Calculated properties

formula	space group	functional	incompressibility [GPa]
triclinic BiNbF10	P-1	r2SCAN+rVV10	16